First-principles data

Calculations on C17H19ClN2O3 (space group C2) with r²SCAN+rVV10 yield a hole mass 17° off [10−1] of 5.5 m_0, a hole mass 34° off [101] of 28 m_0 and a m*_h,b of 35 m_0.
Calculations on Na3Mg2IrO6 (space group C2/m) with r²SCAN yield an average iridium spin moment with its induced spin polarisation included of 2 Bohr magnetons.
With r²SCAN+U shifted to the HSE06 gap, we obtain for Na2WF7 (space group C2/c) a theoretical absorption onset relative to the band gap of 0.68 eV, a photon energy at which the direct absorption coefficient reaches 10 μm⁻¹ of 5.86 eV, a direct-transition absorption coefficient α(589 nm) of 0.64 per μm and a limiting efficiency of a 0.5-micrometre-thick solar cell based on the direct absorption spectrum of 2.1 %.
With r²SCAN, we obtain for RuPtGa2 (space group P4/mmm) a R(450 nm) of 44 %, a R(550 nm) of 47 %, a R(633 nm) of 51 % and a R(650 nm) of 51 %.
Calculations on O_{As} in MgBeSn2As4 (space group I-4) (under the most favorable growth conditions for the defect) with r²SCAN+rVV10 with HSE06 band edges yield a formation energy (E_F = E_g/2) of 2.96 eV.
With r²SCAN+rVV10, we obtain for C15H11CrNO3 (space group P-1) a theoretical smallest direct gap of 3.04 eV.
With OFR2, we obtain for Nb2W3 (space group R-3m) a DOS within ~0.2 eV of E_F of 0.496 states/eV per atom.
Calculations on PbOsF7 (space group P-1) with r²SCAN+rVV10 yield an electron DOS mass m_de of 17 m_0, an electron effective density of states (Nc) at 300 K of 1.8e+21 cm^-3, an E(next same-spin CB) − E(lowest CB) of 0.01 eV, an effective hole mass of 30 m_0, a hole DOS effective mass of 17 m_0 and a valence-band effective DOS at 300 K of 1.8e+21 cm^-3.
With r²SCAN shifted to the HSE06 gap, we obtain for KNa3Au2P2 (space group Pm) a long-wavelength index of refraction of 3.01, a high-frequency relative permittivity of 9.05, a refractive index at 589 nm of 2.92, a long-wavelength birefringence of 1.051, a birefringence at 589 nm of 1.001 and a photon energy at which the direct absorption coefficient reaches 1 μm⁻¹ of 1.29 eV.
With r²SCAN, we obtain for AlB4P4Sb (space group I-4) (remark: without LO-TO splitting) a top zone-centre optical mode of 727 1/cm.
With r²SCAN, we obtain for Cs3PrN2 (space group P-1) a ΔH_f of -0.46 eV/atom.
Calculations on YInOSe2 (space group P4/nmm) with HSE yield a volume of 21.2 Å^3/atom.